Computed values

Compound & Symmetry & System & Functional & Result \\
\hline
Ca₄PdAl₃ & Pmm2, no. 25 & - & r2SCAN & hyperbolic spectral bandwidth Δ(ħω) 0.00 eV; mean ε2 over 800–2500 nm (interband only, no Drude term) 32 \\
K₂HgSnPo₄ & I4̄2m, no. 121 & - & r2SCAN+rVV10 & dNN(Sn–Po) 2.89 Å; dNN(Hg–Po) 2.98 Å; dNN(K–Po) 3.68 Å \\
CdPb & I4₁md, no. 109 & - & r2SCAN & avg. imaginary dielectric constant from band-to-band transitions (800–2500 nm) 57.4; average 700–1350 nm optical absorption per particle volume for a small spherical nanoparticle in water 2.5 μm² per μm³; average 400–700 nm optical absorption per particle volume for a small spherical nanoparticle in water 10.1 μm² per μm³ \\
WRu₈ & I4/mmm, no. 139 & - & r2SCAN & frequency of the lowest Γ-point optical mode (negative values denote imaginary frequencies) 117.9 cm^-1 \\
Pb₂YSbO₆ & C2, no. 5 & - & r2SCAN & formation energy -2.06 eV/atom \\
BaCe₂FeS₅ & I4/mcm, no. 140 & (101) face, terminated by half a layer of S, with S, Ce and S beneath & r2SCAN & work function φ 4.59 eV \\
Ni22Ge7Se4 & Amm2 & - & r2SCAN+rVV10 & theoretical density 8.03 g/cm³; decomposition energy (negative if stable) 62 meV/atom; cohesive energy per atom 4.70 eV/atom; density of states at the Fermi level 0.39 per eV per atom \\
Mg₂Rh₄SnGe & P4/mmm, no. 123 & - & r2SCAN & electronic DOS at the Fermi energy 0.39 per eV per atom \\
NbRh₂Ir & P4/mmm, no. 123 & - & r2SCAN & ρλ along the worst axis 10.6 ×10⁻¹⁶ Ω m² \\
MgTiF6 & P-31c & In substituting for Ti, 1 in 6 & r2SCAN & net μ_spin per cell 1 Bohr magnetons; maximum atom-resolved spin moment 0.124 Bohr magnetons \\
TbErAc₂O₆ & P2₁/c, no. 14 & - & r2SCAN & conduction-band effective mass 0.37 m₀ \\
Li₂LaScCd₂Sb₂As₂ & P3̄m1, no. 164 & temperature: 300, bands: hse06, doping: 20 & Boltzmann transport at a constant relaxation time (r2SCAN's bands fitted to HSE06's, with spin-orbit coupling) & CRTA Seebeck coefficient α at a p-type carrier density of 10²⁰ cm⁻³ and 300 K 26 uV/K; transport effective mass of holes for p = 10²⁰ cm⁻³ at room temperature 0.27 m₀; p-type Fermi surface complexity factor Nv*K* at 10²⁰ cm⁻³ and 300 K 0.6; p-type power factor maximised over carrier concentration at room temperature for a 10 fs scattering time 2.7 μW/(cm K²); (S²σ)_max for hole doping along the highest-PF axis (CRTA, τ = 10 fs, T = 300 K) 5.0 μW/(cm K²); ratio of the maximum p-type power factor along the best axis to the worst-axis power factor at the same carrier concentration and 300 K 8.2 \\